Computed values

Sm4Mg7Ge6 in C2/m / r2SCAN meta-GGA / plasma frequency: 2.23 eV / rms Fermi velocity: 3.22 ×10⁵ m/s / resistivity times mean free path: 35.2 ×10⁻¹⁶ Ω m² / lowest plasma frequency: 1.66 eV / highest plasma frequency: 2.75 eV / resistivity times mean free path along best axis: 24.7 ×10⁻¹⁶ Ω m²
Ti2Rh3Ga in P-3m1 / r2SCAN meta-GGA / plasma frequency: 2.39 eV / rms Fermi velocity: 1.92 ×10⁵ m/s / resistivity times mean free path: 18.2 ×10⁻¹⁶ Ω m² / lowest plasma frequency: 2.25 eV / highest plasma frequency: 2.46 eV / resistivity times mean free path along best axis: 17.2 ×10⁻¹⁶ Ω m²